First-principles data

formula; symmetry; method; magnetisation [T]; spin polarisation at Fermi level [%]
CsV2I8; P-1; r2SCAN+U+rVV10; 0.075; 100
Sr5Bi2; C2/c; r2SCAN+rVV10; 0.076; 82
Cs2Cu2VTe4; C222; r2SCAN+rVV10; 0.041; 100
Pt2ScO6; P-31m; r²SCAN; 0.11; -95